Simulation summary

| formula | symmetry | case | method | remark | result |
|---|---|---|---|---|---|
| tetragonal NiSb2O4 | P42/mbc | - | r2SCAN+U | - | field gradient Vzz (Ni) 3.95 ×10²¹ V/m²; field gradient's asymmetry (Ni) 0.05; quadrupole coupling size (Ni) 15.5 MHz; highest NQR line (Ni) 7.73 MHz; field gradient Vzz (Sb) -38.3 ×10²¹ V/m²; field gradient's asymmetry (Sb) 0.15 |
| double perovskite Ba2DyTaO6 | Fm-3m | - | HSE06 | 4f levels left out | calculated band gap 4.97 eV |
| orthorhombic NaTa3N5 | Cmcm | conduction electrons | HSE06 + SOC | - | Seebeck coefficient at 300 K (doping 1e+18 per cm³) 5 μV/K; Seebeck coefficient at 300 K (doping 1e+19 per cm³) 5 μV/K; Seebeck coefficient at 300 K (doping 1e+20 per cm³) 5 μV/K |
| YPdZnGe2 | I-4m2 | - | r²SCAN | - | density of states within about 0.2 eV of the Fermi level 0.197 states/eV per atom; Drude plasma energy (mean over directions) 4.334 eV; Drude plasma energy (in the basal plane) 4.545 eV; Drude plasma energy (along c) 3.878 eV; resistivity times mean free path, ρλ (mean over directions) 21.75 10⁻¹⁶ Ω m²; resistivity times mean free path, ρλ (in the basal plane) 20.71 10⁻¹⁶ Ω m² |